Within DFT-r2SCAN, Au4Al (space group P4/m) is found to have a net magnetic moment of 0.00 μB per formula unit.
Rb<sub>2</sub>Fe<sub>5</sub>O<sub>9</sub> (space group P-3m1) was studied in r²SCAN+U, where its total spin moment per formula unit equals 0.00 μB.